Within r²SCAN+rVV10, amorphous Se0.46Si0.28Sb0.14Ge0.12 (remark: a learned potential made the glass) is found to have a density of 4.070 g cm⁻³, a Young's modulus of 27.585 GPa, an average atomic coordination of 2.950, an average bond distance of 2.432 Å and a ΔEf of -0.186 eV per atom.
Within r2SCAN, Fe3Co (No. 11) is found to have a density of 8.18 g cm⁻³.
Sc2CrMo2O12 (No. 42) was studied in r²SCAN+rVV10, where its density equals 3.68 g cm⁻³, its signed distance to the hull of all other phases (positive above) equals 65 meV/atom and its cohesive energy of the solid equals 5.95 eV per atom.
LaRhTe (No. 216) was studied in r2SCAN, where its density equals 8.015 g cm⁻³, its average distance from each atom to its closest neighbor equals 2.918 Å, its unit-cell edge length a equals 6.740 Å and its average nearest-neighbor distance at the 4-coordinate La site equals 2.918 Å.
Ag3SF (No. 146) was studied in r2SCAN, where its density equals 6.82 g cm⁻³ and its cohesive energy of the solid equals 3.04 eV per atom.
Within r2SCAN, BaNiP (Cmce) is found to have a density of 5.59 g cm⁻³.
Within r2SCAN, Li3Al(BO3)2 (No. 2) is found to have a density of 2.41 g cm⁻³, a signed distance to the hull of all other phases (positive above) of 16 meV/atom and a cohesive energy of the solid of 5.83 eV per atom. Experimentally, Li3Al(BO3)2 (P-1) has a density of 2.388 g/cm³ (calculated from X-ray cell, X-ray diffraction).
Tb2BeAl2B7 (No. 38) was studied in r2SCAN, where its density equals 5.97 g cm⁻³, its signed distance to the hull of all other phases (positive above) equals 54 meV/atom and its D(EF) equals 0.15 per eV per atom.